Calculated properties

Crystal  Space group  System  Functional  Remark  Result
α-strontium monouranate  -  -  HISS  -  theoretical electronic band gap 4.44 eV
monoclinic HfIn2S3  P21/m  -  r2SCAN+rVV10  -  orbital-resolved DOS at E_F for In 5s (eV⁻¹ per In atom) 0.013; orbital-resolved DOS at E_F for In 5p (eV⁻¹ per In atom) 0.024; orbital-resolved DOS at E_F for Hf 5d (eV⁻¹ per Hf atom) 0.010; orbital-resolved DOS at E_F for S 3p (eV⁻¹ per S atom) 0.006
CaZrP  P4/nmm  -  r2SCAN  -  ρλ product along the least favorable axis 423 ×10⁻¹⁶ Ω m²
CoCrSe4  P2/m  -  r2SCAN+rVV10  -  theoretical electronic band gap 0.00 eV
monoclinic PbCl4 (plumbic chloride)  C2/c  P = 4.5 GPa  r2SCAN+D3(BJ)  -  theoretical min. direct gap 1.668 eV
PtO2  P63mc  Cl on O's site, site 2b at 1/3 2/3 0.39  r2SCAN+rVV10 with HSE06 band edges  further charges may be stable  spectral width of the emission at T = 300 K (h⁺ capture, initial q = 0) 0.42 eV
ZrAu  Cmcm  -  r2SCAN  -  average volume per atom 20.4 Å³ per atom
orthorhombic Bi2O5Sr2  Pnma  V_Bi× center, 4c site (0.31, 0.25, 0.37), under Bi-rich conditions  r2SCAN  -  unrelaxed formation energy E_f 7.17 eV; change in total magnetic moment 1 μ_B
monoclinic K3Lu(PO4)2 (potassium lutetium double phosphate)  P21/m  -  r2SCAN  -  single-crystal elastic constant C46 1.7 GPa
monoclinic La2O4  C2/m  -  r2SCAN  -  formation energy relative to the convex hull 0.0 meV/atom; cohesive energy 6.35 eV per atom; ρ 6.10 g/cm3
bilayer with CH on top of PtSeS  -  -  r2SCAN+rVV10 with HSE06 band edges  this method failed a lab check: barrier for holes  barrier height for holes going from the bottom layer to the top layer -1.28 eV
Ba2Cd(BO3)2  C2/m  -  r2SCAN  -  mass-specific isochoric heat capacity at 298 K 0.385 J/g·K